formula & space group & theory & me* in the ab plane [m_0] & electron effective mass along the c axis [m_0] \\
\hline
tetragonal PtSe & P4₂/m & r2SCAN & 0.41 & 0.76 \\